Simulation summary

olivine cadmium orthogermanate | revTPSS | formation energy -1.37 eV/atom
intermetallic TiTaWAl (space group F-43m, no. 216) | DFT-LDA | formation energy -0.17 eV/atom
Ca$_{3}$Ir$_{2}$As$_{3}$ (calcium iridium arsenide) (space group Cmcm, no. 63) | r2SCAN meta-GGA | formation energy -0.93 eV/atom
NaSnVCl$_{6}$ (sodium tin vanadium chloride) (space group P-31c, no. 163) | r2SCAN+U+rVV10 | formation energy -1.47 eV/atom